Formula	Space group	System	Method	κ_L along a in a single 100 nm grain [W/(m·K)]	Intragrain lattice thermal conductivity along b for a grain size of 100 nm [W/(m·K)]	Grain-interior phonon thermal conductivity parallel to c at 100 nm grain size [W/(m·K)]
Cu4ZnFeGe2S8	Amm2	at 300 kelvin	r²SCAN	3.8	3.9	3.4
LaMn2SiN	Cmcm	at 600 kelvin	r²SCAN	3.7	2.8	3.7